Simulation summary

## CaZrN2 [R-3m]
HSE06 with spin–orbit coupling results
thermopower S (undoped, a direction, 900 K): -207 μV K⁻¹
undoped thermopower at 900 K with ∇T along c: -496 μV K⁻¹

## Ba2Zn2P2O [C2/m]
r²SCAN with spin–orbit coupling results
remark: The undoped crystal's own electrons and holes change the coefficient by 10 μV/K or more up to 10¹⁸ per cm³ at 900 K, and the second set's often at heavier doping and lower temperature too. Those values hang on the gap, and on giving electrons and holes the same relaxation time. r2SCAN usually makes a gap too narrow. HSE06 gives these bands a gap of 1.61 eV
Seebeck coefficient α at 600 K without doping: -480 μV K⁻¹
Seebeck coefficient α at 900 K without doping: -322 μV K⁻¹

## silver diphosphide (AgP2) [P21/c, monoclinic]
HSE06 with spin–orbit coupling results
Seebeck coefficient along the maximum-conductivity direction at zero doping and T = 600 K: 266 μV K⁻¹
Seebeck coefficient along the maximum-conductivity direction at zero doping and T = 900 K: 200 μV K⁻¹
zero-doping Seebeck coefficient at 600 K in the second most conductive principal direction: 184 μV K⁻¹
zero-doping Seebeck coefficient at 900 K in the second most conductive principal direction: 130 μV K⁻¹
S (undoped, third-best conducting axis, 600 K): -527 μV K⁻¹
S (undoped, third-best conducting axis, 900 K): -215 μV K⁻¹

## AsS2 [P21, monoclinic]
r²SCAN with spin–orbit coupling results
Seebeck coefficient along the maximum-conductivity direction at zero doping and T = 900 K: -438 μV K⁻¹
zero-doping Seebeck coefficient at 900 K in the second most conductive principal direction: 66 μV K⁻¹
S (undoped, third-best conducting axis, 900 K): -154 μV K⁻¹

## GaAlAsP [R3m]
r²SCAN with spin–orbit coupling results
Seebeck coefficient α at 900 K without doping: -302 μV K⁻¹

## wurtzite-stannite copper cadmium germanium sulfide
HSE06 with spin–orbit coupling results
thermopower S (undoped, a direction, 900 K): -576 μV K⁻¹
undoped thermopower at 900 K with ∇T along b: -690 μV K⁻¹
undoped thermopower at 900 K with ∇T along c: -712 μV K⁻¹

## Ag2TeS [Cmc21]
r²SCAN with spin–orbit coupling results
remark: The undoped crystal's own electrons and holes change the coefficient by 10 μV/K or more up to 10²⁰ per cm³ at 300 K, up to 10²⁰ at 600 K and up to 10²¹ at 900 K, and the second set's often at heavier doping and lower temperature too. Those values, of which some even have their sign reversed, hang on the overlap, and on giving electrons and holes the same relaxation time. r2SCAN can close a real gap. HSE06 gives these bands no gap
thermopower S (undoped, a direction, 300 K): -2 μV K⁻¹
thermopower S (undoped, a direction, 600 K): -1 μV K⁻¹
thermopower S (undoped, a direction, 900 K): 2 μV K⁻¹
undoped thermopower at 300 K with ∇T along b: -18 μV K⁻¹
undoped thermopower at 600 K with ∇T along b: -32 μV K⁻¹
undoped thermopower at 900 K with ∇T along b: -41 μV K⁻¹

## thorium osmium arsenide (ThOs4As12) [Im-3, cubic]
r²SCAN with spin–orbit coupling results
remark: The undoped crystal's own electrons and holes change the coefficient by 10 μV/K or more up to 10¹⁸ per cm³ at 600 K and up to 10¹⁹ at 900 K, and the second set's often at heavier doping and lower temperature too. Those values hang on the gap, and on giving electrons and holes the same relaxation time. r2SCAN usually makes a gap too narrow. HSE06 gives these bands a gap of 0.65 eV
Seebeck coefficient α at 300 K without doping: 414 μV K⁻¹
Seebeck coefficient α at 600 K without doping: 267 μV K⁻¹
Seebeck coefficient α at 900 K without doping: 200 μV K⁻¹